First-principles data

Q: What does r2SCAN+rVV10 give for AlSbSe3 in Cmc21?
A: The nearest neighbours (Al–Se) is 2.34 Å and the nearest neighbours (Sb–Se) is 2.69 Å.